DFT results

Task: estimate the r2SCAN result for monoclinic RuRhFe₂P₄ in Pm.
Answer: density 7.334 g/cm³, mean distance to the nearest neighbour 2.240 Å, lattice constant a 5.270 Å, lattice constant b 3.212 Å, lattice constant c 5.880 Å and β of the conventional cell 90.09 °

Q: What does r2SCAN + SOC give for Ba2UO2N2 in I4/mmm?
A: The valence spin splitting is 0.00 meV, the valence spin splitting coefficient α is 0.00 eV Å, the conduction spin splitting is 0.00 meV and the conduction spin splitting coefficient α is 0.00 eV Å.

Q: What does r2SCAN give for orthorhombic Nb₂VIr in Ama2?
A: The states at the Fermi level is 0.56 per eV per atom.

Q: What does r2SCAN give for orthorhombic MnNi₅Ga₆ in Immm (remark: not the ground state; doubtful: it relaxed to a cell whose proportions differ from the given one's by over 8%)?
A: The volume is 12.3 Å³/atom.

Q: What does r2SCAN give for monoclinic Ba₃La₂(CO₃)₅F₂ in C2/m?
A: The highest phonon frequency is 1551 cm-1, the highest longitudinal phonon frequency at gamma is 1548 cm-1, the mean phonon frequency is 497 cm-1, the Debye temperature of the mean phonon frequency is 953 K, the widest phonon gap is 326 cm-1 and the zero point energy is 92.3 meV/atom.

Q: What does PET-OMat-S (machine-learned potential) give for tetragonal SrNiGe₃ in I4mm?
A: The volume is 19.5 Å³/atom.

Task: estimate the r2SCAN result for cubic Ca₃Rh₄In₄ in I4̄3m.
Answer: permittivity at 633 nm (ε1) -5.8 and permittivity at 633 nm (ε2) 11

Task: estimate the HSE06 result for monoclinic NaTiBr₄ in P2/m.
Answer: computed band gap 2.81 eV

Task: estimate the r2SCAN result for orthorhombic La₃Rh₄In₄ in Immm.
Answer: field gradient Vzz (In) -10.0 ×10²¹ V/m², field gradient's asymmetry (In) 0.27, quadrupole coupling size (In) 187 MHz and highest NQR line (In) 31.0 MHz

Task: estimate the r2SCAN result for a (101̄1)-oriented surface of mu-Ta₆Fe₇ (Ta-terminated, with 2 Fe beneath).
Answer: work function 4.14 eV

Task: estimate the r2SCAN+U result for trigonal NaCaCeF₆ in P3.
Answer: volume 13.1 Å³/atom

Task: estimate the r2SCAN with HSE06 band edges result for a crystalline RuW gate on a-Al₂O₃, with 2 interfacial O atoms per nm² (remark: a learned potential made the glass; doubtful).
Answer: hole barrier 3.858 eV